Computed values

Rb₂PdF₂IBr (space group Pm) was studied in r²SCAN, where its maximum zone-centre phonon frequency ω_max of the modelled cell equals 411.4 cm-1 and its energy relative to the composition-weighted average of Rb₂PdF₂Br₂ and Rb₂PdF₂I₂ in their Pmm2 forms equals -3.015 meV/atom.
Within r²SCAN, ordered Ba₀.₂Sr₀.₂Ca₀.₆O (space group Cm) is found to have a maximum zone-centre phonon frequency ω_max of the modelled cell of 470.4 cm-1 and an energy relative to the composition-weighted average of BaSr₄O₅ and BaCa₄O₅ in their C2/m forms of 11.64 meV/atom.
Within r2SCAN+D3(BJ), PS₂ (space group P2₁) is found to have a maximum zone-centre phonon frequency ω_max of the modelled cell of 496.1 cm-1.
Ga4Sb3As (space group Cm) was studied in MACE-MPA-0 (machine-learned potential), where its maximum zone-centre phonon frequency ω_max of the modelled cell equals 219.7 cm-1 and its energy relative to the composition-weighted average of GaAs and GaSb in their P63mc forms equals 20.47 meV/atom.
ordered Ba₁.₅Ca₁.₅SrTa₂O₉ (space group P6̄) was studied in MACE-MPA-0 (machine-learned potential), where its maximum zone-centre phonon frequency ω_max of the modelled cell equals 793.1 cm-1.
Within GGA-PBEsol, Mg2CdSe3 (space group Cmc21) is found to have a maximum zone-centre phonon frequency ω_max of the modelled cell of 282.6 cm-1.
Within GGA-PBEsol, MgInIBrCl (space group Pmmm) is found to have a maximum zone-centre phonon frequency ω_max of the modelled cell of 346.2 cm-1.
Ta2W3Al6 (space group Amm2) was studied in PET-OMAD-S (machine-learned potential), where its maximum zone-centre phonon frequency ω_max of the modelled cell equals 437.1 cm-1.